DFT results

[PBEsol+DMFT] YNi2Si2 (space group I4/mmm), -2% biaxial strain in the (110) plane: Sommerfeld parameter γ = 7.730 mJ/(mol K²)
[r2SCAN+rVV10, harmonic, at constant volume] NaBaBO3 (space group C2/m): r2SCAN harmonic phonon heat capacity at 298 K = 108.0 J/(mol K)
[r2SCAN meta-GGA] half-Heusler YPdBi (space group F-43m): heat capacity C_v at 50 K = 33.6 J/(mol K), heat capacity C_v at 100 K = 58.8 J/(mol K), heat capacity C_v at 200 K = 70.2 J/(mol K), heat capacity C_v at 298 K = 72.6 J/(mol K), heat capacity C_v at 600 K = 74.4 J/(mol K), heat capacity C_v at 1000 K = 74.7 J/(mol K)
[PBEsol+DMFT] CsCrTeO6 (space group P312), at p = 5 GPa: Sommerfeld parameter γ = 46.818 mJ/(mol K²)
[PBEsol+DMFT] MgZrCo2 (space group Fm-3m): Sommerfeld parameter γ = 4.180 mJ/(mol K²)
[r2SCAN meta-GGA] KTi6S8 (space group P-3): E above hull = 0.0 meV per atom, atomisation energy per atom = 5.18 eV atom⁻¹, electronic DOS g(E_F) = 0.44 per eV per atom, γ_bare = 15.8 mJ/(mol K²), ρ_calc = 3.62 g/cm^3
[r2SCAN meta-GGA] BaCa3Ir (space group Pm-3m): E above hull = 63 meV per atom, atomisation energy per atom = 3.29 eV atom⁻¹, electronic DOS g(E_F) = 0.47 per eV per atom, γ_bare = 5.60 mJ/(mol K²), ρ_calc = 4.06 g/cm^3, formation energy with SOC = -0.184 eV atom⁻¹
[PBEsol+DMFT at 600 K with a fixed double counting] antiperovskite Ti3InC (space group Pm-3m): DMFT magnetic-ion character of the band-edge states (lesser of the two edge values, 0 if there is no gap or a broad band defines it) = 0.00 %, electronic heat capacity coefficient by DMFT = 10.15 mJ/(mol K²)
[r2SCAN meta-GGA] V2WPt5 (space group Pbam): E above hull = 72 meV per atom, atomisation energy per atom = 6.17 eV atom⁻¹, electronic DOS g(E_F) = 0.84 per eV per atom, γ_bare = 15.84 mJ/(mol K²), ρ_calc = 17.64 g/cm^3, formation energy with SOC = -0.444 eV atom⁻¹
[DFT (PBEsol)] Nb6RhAu (space group Pm-3): directionally averaged linear coefficient of thermal expansion (CTE) at 300 K = 6.564 10⁻⁶/K, heat-capacity-weighted average of the mode Grüneisen parameters at 300 K = 1.739, heat capacity at constant pressure (300 K) = 197.52 J/(mol K), absolute entropy at 298.15 K = 280.96 J/(mol K)
[r2SCAN meta-GGA] YSb3O9 (space group P21/m): heat capacity C_v at 50 K = 26 J/(mol K), heat capacity C_v at 100 K = 87 J/(mol K), heat capacity C_v at 200 K = 183 J/(mol K), heat capacity C_v at 298 K = 238 J/(mol K), heat capacity C_v at 600 K = 296 J/(mol K), heat capacity C_v at 1000 K = 313 J/(mol K)
[PET-MAD, harmonic, on a structure that the potential relaxed and DFT didn't] GeTeSe4 (space group P21/m): upper-to-lower edge frequency ratio of the lowest phonon band gap (machine-learning potential, 1 if no gap) = 1.12, E_ZP (ML potential) = 24.7 meV per atom, vibrational contribution to the entropy at T = 298 K (ML potential) = 249.0 J/(mol K)
[PBEsol+DMFT] RuPt (space group R-3m): Sommerfeld parameter γ = 8.884 mJ/(mol K²)
[PET-OMAD-S (machine-learned potential)] GaAl2SbAs2 (space group Imm2): wavenumber of the lowest-lying optical phonon at the Brillouin zone centre (negative if imaginary) = 69.62 cm-1, directionally averaged linear coefficient of thermal expansion (CTE) at 300 K = 4.758 10⁻⁶/K, heat-capacity-weighted average of the mode Grüneisen parameters at 300 K = 0.560, heat capacity at constant pressure (300 K) = 136.92 J/(mol K), absolute entropy at 298.15 K = 189.90 J/(mol K)
[PBEsol+DMFT] NiB4 (space group R-3m), -1% equibiaxial strain in (0001): Sommerfeld parameter γ = 1.855 mJ/(mol K²)
[r2SCAN meta-GGA] Hf3Mn4Ge4 (space group Immm): E above hull = 71 meV per atom, atomisation energy per atom = 4.79 eV atom⁻¹, electronic DOS g(E_F) = 0.43 per eV per atom, γ_bare = 11.1 mJ/(mol K²), ρ_calc = 9.74 g/cm^3, formation energy with SOC = -0.473 eV atom⁻¹
[r2SCAN meta-GGA] Sr4Cu3Si (space group Pmm2): E above hull = 57 meV per atom, atomisation energy per atom = 3.10 eV atom⁻¹, electronic DOS g(E_F) = 0.53 per eV per atom, γ_bare = 10.00 mJ/(mol K²), ρ_calc = 4.18 g/cm^3
[r2SCAN meta-GGA] Sr2ZnAl (space group Amm2): E above hull = 32 meV per atom, atomisation energy per atom = 2.36 eV atom⁻¹, electronic DOS g(E_F) = 0.73 per eV per atom, γ_bare = 6.84 mJ/(mol K²), ρ_calc = 3.43 g/cm^3
[r2SCAN meta-GGA] Zr2Sb (space group Pnma): E above hull = 6 meV per atom, atomisation energy per atom = 5.38 eV atom⁻¹, electronic DOS g(E_F) = 0.73 per eV per atom, γ_bare = 5.13 mJ/(mol K²), ρ_calc = 7.40 g/cm^3, formation energy with SOC = -0.739 eV atom⁻¹
[r2SCAN meta-GGA] YMn4Fe8 (space group I4/mmm): E above hull = 182 meV per atom, atomisation energy per atom = 4.04 eV atom⁻¹, electronic DOS g(E_F) = 0.76 per eV per atom, γ_bare = 23.1 mJ/(mol K²), ρ_calc = 7.12 g/cm^3
[r2SCAN meta-GGA] huntite-type neodymium gallium borate (NdGa3(BO3)4): phonon entropy at 50 K = 16 J/(mol K), phonon entropy at 100 K = 64 J/(mol K), phonon entropy at 200 K = 182 J/(mol K), phonon entropy at 298 K = 292 J/(mol K), phonon entropy at 600 K = 550 J/(mol K), phonon entropy at 1000 K = 778 J/(mol K)
[PBEsol+DMFT] TaNiB4 (space group Cmmm): Sommerfeld parameter γ = 5.772 mJ/(mol K²)
[PBEsol+DMFT] V2CuS4 (space group Imm2), at p = 20 GPa: Sommerfeld parameter γ = 13.944 mJ/(mol K²)
[PBEsol+DMFT] Mn2MoN (space group P-6m2): Sommerfeld parameter γ = 25.012 mJ/(mol K²)
[DFT (PBEsol)] LuAl (space group Pm-3m): directionally averaged linear coefficient of thermal expansion (CTE) at 300 K = 13.03 10⁻⁶/K, heat-capacity-weighted average of the mode Grüneisen parameters at 300 K = 1.521, heat capacity at constant pressure (300 K) = 48.28 J/(mol K), absolute entropy at 298.15 K = 72.56 J/(mol K)
[PBEsol+DMFT] Fe3Al2B2 (space group Cmmm): Sommerfeld parameter γ = 32.844 mJ/(mol K²)
[r2SCAN meta-GGA] BaIrB (space group Cmce): E above hull = 0.0 meV per atom, atomisation energy per atom = 5.65 eV atom⁻¹, electronic DOS g(E_F) = 0.34 per eV per atom, γ_bare = 2.43 mJ/(mol K²), ρ_calc = 8.74 g/cm^3, formation energy with SOC = -0.519 eV atom⁻¹
[PBEsol+DMFT] V3C2 (space group R-3c): Sommerfeld parameter γ = 11.150 mJ/(mol K²)
[r2SCAN+rVV10] a-(ZrO2)0.92(HfO2)0.08 (remark: a learned potential made the glass): vibrational entropy S_vib at 300 K = 2.26 k_B per atom, ZPE = 68.2 meV per atom
[r2SCAN meta-GGA] Hg5Tl2Te (space group Cm): atomisation energy per atom = 1.19 eV atom⁻¹, electronic DOS g(E_F) = 0.06 per eV per atom, γ_bare = 1.20 mJ/(mol K²), ρ_calc = 10.43 g/cm^3, formation energy with SOC = -0.066 eV atom⁻¹
[r2SCAN+rVV10] RbTlTe2Se4 (space group I-42m): E above hull = 70 meV per atom, atomisation energy per atom = 2.74 eV atom⁻¹, electronic DOS g(E_F) = 0.25 per eV per atom, γ_bare = 4.72 mJ/(mol K²), ρ_calc = 5.77 g/cm^3, formation energy with SOC = -0.361 eV atom⁻¹
[r2SCAN meta-GGA] CaRhAs (space group P-62m): E above hull = 13 meV per atom, atomisation energy per atom = 4.46 eV atom⁻¹, electronic DOS g(E_F) = 0.21 per eV per atom, γ_bare = 1.50 mJ/(mol K²), ρ_calc = 6.54 g/cm^3